With HSE, we obtain for Al_In in non-crystalline In40O60 (remark: this method missed its lab check; a learned potential made the glass; often inside a band) a σ of the vertical level E − EV over sites, q = +1 → 0 of 0.20 eV. With HSE, we obtain for Zn_i in non-crystalline Zr33.33O66.67 (remark: this method missed its lab check; a learned potential made the glass) a σ of the vertical level E − EV over sites, q = +1 → +2 of 0.23 eV, a σ of the vertical level E − EV over sites, q = +1 → 0 of 0.24 eV and a σ of the vertical level E − EV over sites, q = 0 → +1 of 0.22 eV.